DFT results

Ra3Si4P6 (P21/m, No. 11) by r2SCAN+rVV10 -> 3p-projected electron count per Si site in the occupied bands 2.5, 3p-projected electron count per P site in the occupied bands 4.2, DOS-weighted average of E − E_VBM over occupied P 3p states -2.39 eV
NbPdBa2O6 (Fm-3m, No. 225) by r²SCAN -> 5p-projected electron count per Ba site in the occupied bands 5.9, mean energy of the filled barium 5p states measured from the Fermi level -11.86 eV, 4d-projected electron count per Pd site in the occupied bands 8.1, mean energy of the filled palladium 4d states measured from the Fermi level -3.90 eV, 4d-projected electron count per Nb site in the occupied bands 2.6, mean energy of the filled niobium 4d states measured from the Fermi level -4.94 eV
InTl3Na2I6 (C2/m, No. 12) by r2SCAN+rVV10 -> 6s-projected electron count per Tl site in the occupied bands 2.0, DOS-weighted average of E − E_VBM over occupied Tl 6s states -4.82 eV, 6p-projected electron count per Tl site in the occupied bands 0.9, 5s-projected electron count per In site in the occupied bands 1.9, DOS-weighted average of E − E_VBM over occupied In 5s states -2.95 eV, 5p-projected electron count per In site in the occupied bands 1.0
ZnLa2O4 (Pnma, No. 62) by r²SCAN -> 5d-projected electron count per La site in the occupied bands 1.1, DOS-weighted average of E − E_VBM over occupied La 5d states -1.95 eV, 4f-projected electron count per La site in the occupied bands 0.2, DOS-weighted average of E − E_VBM over occupied La 4f states -1.02 eV, 3d-projected electron count per Zn site in the occupied bands 9.9, DOS-weighted average of E − E_VBM over occupied Zn 3d states -5.02 eV
MoTi2Ba3O9 (C2/m, No. 12) by r2SCAN+U -> 5p-projected electron count per Ba site in the occupied bands 5.9, DOS-weighted average of E − E_VBM over occupied Ba 5p states -11.39 eV, 3d-projected electron count per Ti site in the occupied bands 2.0, DOS-weighted average of E − E_VBM over occupied Ti 3d states -4.13 eV, 4d-projected electron count per Mo site in the occupied bands 3.8, DOS-weighted average of E − E_VBM over occupied Mo 4d states -3.88 eV
C14H10BrNO2 (Cc, No. 9) by r2SCAN+rVV10 -> 2p-projected electron count per N site in the occupied bands 3.7, DOS-weighted average of E − E_VBM over occupied N 2p states -5.30 eV, 4p-projected electron count per Br site in the occupied bands 5.0, DOS-weighted average of E − E_VBM over occupied Br 4p states -2.55 eV
wurtzite CdTe (P63mc) by r2SCAN+rVV10 -> 4d-projected electron count per Cd site in the occupied bands 10, DOS-weighted average of E − E_VBM over occupied Cd 4d states -8.33 eV, 5s-projected electron count per Te site in the occupied bands 1.9, DOS-weighted average of E − E_VBM over occupied Te 5s states -10.78 eV, 5p-projected electron count per Te site in the occupied bands 5.1, DOS-weighted average of E − E_VBM over occupied Te 5p states -2.00 eV
InAlS2 (C2/m) by r2SCAN+rVV10 -> 5s-projected electron count per In site in the occupied bands 1.8, DOS-weighted average of E − E_VBM over occupied In 5s states -3.19 eV, 5p-projected electron count per In site in the occupied bands 1.0, 3p-projected electron count per Al site in the occupied bands 1.6, 3p-projected electron count per S site in the occupied bands 4.7, DOS-weighted average of E − E_VBM over occupied S 3p states -3.17 eV